Within r²SCAN, Ge$_{5}$Se$_{6}$ [C2/m, monoclinic] is found to have a cell volume V (22 atoms) of 501.4 Å³. GeSi$_{5}$C$_{6}$ [P3m1, trigonal] was studied in PET-MAD-S 1.6 (machine-learned potential), where its cell volume V equals 127.4 Å³ and its number of formula units Z equals 1. chromium manganese oxide (CrMn$_{3}$O$_{8}$) [C2/m, monoclinic] was studied in MACE-MPA-0 (machine-learned potential), where its cell volume V equals 235.4 Å³, its number of atoms in the cell equals 24 and its volume per atom equals 9.809 Å³. the Mg-Rh-Au compound Mg$_{4}$RhAu [P2/m, monoclinic] was studied in r²SCAN, where its cell volume V equals 105.9 Å³, its number of formula units Z equals 1 and its volume per atom equals 17.65 Å³. Within BEEF-vdW, Ba2CoCuN [P4/mmm] is found to have a cell volume V (Z = 1) of 118.3 Å³. Within Stillinger-Weber (force field), Cd2Zn2SeTe3 [P3m1] is found to have a cell volume V (8 atoms) of 235.7 Å³. the Zn-Pt-Co-Ni compound Zn$_{3}$Pt$_{6}$CoNi$_{2}$ [C2/m, monoclinic] was studied in PBEsol, where its cell volume V equals 321.4 Å³ and its number of atoms in the cell equals 24. cesium hexafluoroantimonate [Fm$\bar{3}$m, cubic] was studied in PBEsol, where its cell volume V (32 atoms) equals 911.0 Å³. Within B3LYP, pseudo-hollandite Cr$_{5}$TlSe$_{8}$ is found to have a cell volume V (28 atoms) of 648.5 Å³. BaNiS2O8 [R-3] was studied in PBEsol, where its cell volume V (hexagonal axes) equals 440.9 Å³ and its number of atoms in the cell equals 36. Mn2HfSe4 [P4122] was studied in r²SCAN+rVV10, where its cell volume V (Z = 4) equals 662.8 Å³. Cd3PbSe4 [Pm-3m] was studied in PBE, where its cell volume V equals 202.0 Å³ and its number of formula units Z equals 1.